{"compound": "CsCuZrTe3", "space_group": "Cmcm", "method": "DFT-r2SCAN", "cell volume V (Z = 4) [Å³]": 791.8, "volume per atom [Å³]": 32.99}
{"compound": "ZrTiRh", "space_group": "P4/nmm", "method": "HSE03", "cell volume V (6 atoms) [Å³]": 102.6, "volume per atom [Å³]": 17.11}